formula & space group & system & theory & remark & result \\
\hline
tetragonal Ca$_2$MgBiN & P4/mmm, No. 123 & - & HSE06 with spin–orbit coupling & - & intrinsic carrier density at 300 K 1.6e+19 per cm³; intrinsic carrier density at 600 K 2.4e+19 per cm³; intrinsic carrier density at 900 K 3.7e+19 per cm³ \\
glassy 71.8SiO$_2$–16B$_2$O$_3$–6.4P$_2$O$_5$–5.8Li$_2$O (mol%) & - & - & r²SCAN+rVV10 & a learned potential made the glass; the cells have voids & high-frequency relative permittivity (ε$_∞$) 2.18; ε$_s$ 4.30 \\
Ag2CuAl2 & Imm2 & (010) surface, 5.6 Å film & DFT (LDA) & - & density of states N(E) averaged over approximately E$_F$ ± 0.2 eV 0.444 states/eV per atom \\
tetragonal BaMg$_9$Au$_2$ & I4$_1$/amd, No. 141 & - & DFT-r2SCAN & - & Ba 5d partial density of states at the Fermi level per eV per Ba atom 1.21; Au 5d partial density of states at the Fermi level per eV per Au atom 0.045 \\
monoclinic Cs$_3$Ac$_2$NpSe$_6$ & C2/m, No. 12 & - & r²SCAN+rVV10 & - & mean Cs Bader volume 39.7 Å^3; mean Ac Bader volume 26.3 Å^3; mean Np Bader volume 23.0 Å^3; mean Se Bader volume 41.2 Å^3 \\
ZrMo2S8 & C2/m & - & r²SCAN+D3(BJ) & - & min. optical phonon freq. at Γ (imag. as negative) 53.72 cm^-1 \\
BaLu2Se3 & P-3m1 & - & MACE-MPA-0 (machine-learned potential) & - & min. optical phonon freq. at Γ (imag. as negative) 60.92 cm^-1 \\
non-crystalline W$_{68}$Co$_{12}$Si$_{12}$Zr$_8$ & - & - & DFT-r2SCAN & a learned potential made the glass & density 15.1 g/cm³ \\
monoclinic MgB$_2$O$_4$ & C2/c, No. 15 & - & r²SCAN+rVV10 & - & bulk modulus B 174 GPa \\
Gd3Y5O12 & P1 & neutral Gd vacancy, site 1a at 0.03 0.75 0.22, Gd-rich & DFT-r2SCAN & - & formation enthalpy 13.3 eV \\
hexagonal YNi$_6$Ga$_4$ & P$\bar{6}$m2, No. 187 & - & DFT-r2SCAN & metallic, and in good metals electrons carry most of the heat & B/G 3.29; longitudinal elastic wave velocity (v$_l$) 5.15 km/s; sound velocity v$_T$ (shear mode) 2.40 km/s; average sound velocity 2.70 km/s; θ$_{Debye}$ 337 K; amorphous limit of the lattice thermal conductivity 0.98 W/(m·K) \\
orthorhombic Sn$_7$GeO$_{16}$ & Immm, No. 71 & at T = 600 K & DFT-r2SCAN & - & 100 × F$_{cubic}$/F$_{harmonic}$ at classical thermal displacements 18; Γ$_{4ph}$ as a percentage of Γ$_{total}$ for heat-carrying phonons 7 \\